Within r²SCAN+rVV10, Ba<sub>4</sub>As<sub>3</sub> [I-43d, cubic] is found to have a largest local moment of 0.08 μ_B, a μ_0M_s of 0.02 T and a spin polarization ratio at the Fermi energy (absolute value) of 20 %.

Within DFT (LDA), CuHg<sub>2</sub>GaTe<sub>2</sub>S<sub>2</sub> [P1, triclinic] is found to have a volume of 25.1 Å3/atom.

Within r²SCAN + spin-orbit coupling, hole-type charge carriers in CaSn<sub>4</sub>Se<sub>5</sub> [Immm, orthorhombic] (remark: The undoped crystal's own electrons and holes change the coefficient by 10 μV/K or more up to 10¹⁸ per cm³ at 300 K, up to 10¹⁹ at 600 K and up to 10¹⁹ at 900 K, and the second set's often at heavier doping and lower temperature too. Those values hang on the gap, and on giving electrons and holes the same relaxation time. r2SCAN usually makes a gap too narrow. HSE06 gives these bands a gap of 0.23 eV) is found to have a peak thermoelectric power factor per relaxation time at room temperature of 5.4 ×10¹⁰ W/(m K² s), a peak thermoelectric power factor per relaxation time at 600 K of 17 ×10¹⁰ W/(m K² s) and a peak thermoelectric power factor per relaxation time at 900 K of 33 ×10¹⁰ W/(m K² s).

Within DFT-HSE06, Sc<sub>i</sub> in Sc<sub>6</sub>TeO<sub>12</sub> [R-3, rhombohedral] is found to have a (3+/1+) defect level above the top of the valence band of 3.40 eV and a (3+/1+) defect level below the bottom of the conduction band of 2.00 eV.

Within DFT-r2SCAN, CuMgGe<sub>2</sub>O<sub>6</sub> [C2/c, monoclinic] (remark: has imaginary modes; without LO-TO splitting) is found to have a top zone-centre optical mode of 832 1/cm.

Within DFT-r2SCAN, FePt<sub>2</sub>Zn [P4/mmm, tetragonal] is found to have a μ_0M_s of 0.77 T and a Fermi-level spin polarization of -39 %.

Within DFT-r2SCAN, LuMo<sub>2</sub>O<sub>7</sub>F [P2/c, monoclinic] is found to have a zz component of the Lu electric-field-gradient tensor in its principal axis system of -8.09 ×10²¹ V/m², a η<sub>Q</sub>(Lu) of 0.29, a magnitude of C<sub>Q</sub>(Lu) of 683 MHz, a highest Lu NQR frequency of 145 MHz, a zz component of the Mo electric-field-gradient tensor in its principal axis system of 11.2 ×10²¹ V/m² and a η<sub>Q</sub>(Mo) of 0.87.

Mo<sub>2</sub>O<sub>2</sub>ICl<sub>7</sub> [P1, triclinic] (-1.5% (100) biaxial strain) was studied in r²SCAN+rVV10, where its volume equals 23.6 Å3/atom.

Fe3Al2Si3O12 [Ia-3d] was studied in DFT-PBEsol, where its Fe spin moment equals 3.44 μ_B.

Within DFT-r2SCAN, Bi4MgO8 [P1] is found to have a maximum thickness-shear electromechanical coupling coefficient k² of 35.3 %, a thin-film piezo coefficient e31f (max.) of 2.39 C/m2 and an energy-harvesting figure of merit FOM_max of 17.8 GPa.

Hole-type charge carriers in MgGeSe<sub>2</sub> [P-3m1, trigonal] was studied in r²SCAN + spin-orbit coupling (remark: The undoped crystal's own electrons and holes change the coefficient by 10 μV/K or more up to 10¹⁸ per cm³ at 900 K, and the second set's often at heavier doping and lower temperature too. Those values hang on the gap, and on giving electrons and holes the same relaxation time. r2SCAN usually makes a gap too narrow. HSE06 gives these bands a gap of 1.33 eV), where its Seebeck coefficient (1e+18 cm⁻³ doping, 600 K) equals 644 uV/K, its Seebeck coefficient (1e+19 cm⁻³ doping, 600 K) equals 446 uV/K, its Seebeck coefficient (1e+20 cm⁻³ doping, 600 K) equals 252 uV/K and its Seebeck coefficient (1e+21 cm⁻³ doping, 600 K) equals 81 uV/K.

Within r²SCAN+rVV10, Ru(0001) on RhSi(110) (FeSi structure) (remark: this method failed its lab check) is found to have a work of separation of 4.01 J/m², an adhesion work (no more than twice the surface energy of the metal) of 4.01 J/m² and a θ<sub>c</sub> of 76 deg.